Computed values

Hf<sub>2</sub>TaC (P6<sub>3</sub>/mmc, hexagonal) / DFT (r2SCAN) / cell volume (16 atoms) 266.7 Å³
SmZr<sub>2</sub>N<sub>3</sub> (C2/m, monoclinic) / DFT (r2SCAN) / cell volume 316.6 Å³ / number of formula units Z 4 / volume per atom 13.19 Å³
Cu<sub>2</sub>Ag<sub>3</sub>Al<sub>4</sub> (Fmm2, orthorhombic) / PET-OMat-S (machine-learned potential) / cell volume 557.1 Å³ / number of atoms in the cell 36 / volume per atom 15.47 Å³
H2NiO2 (P-3m1) / DFT (LDA) / cell volume (Z = 1) 33.96 Å³ / volume per atom 6.793 Å³